{"formula": "tetragonal RuMnLa2P2O2", "sg": "P-4m2, #115", "xc": "r²SCAN", "remark": "the magnetic order is undecided", "total magnetic moment [μB/formula unit]": 2.18}
{"formula": "CaAgZnF6", "sg": "P42nm", "xc": "r²SCAN", "total magnetic moment [μB/formula unit]": 0.00}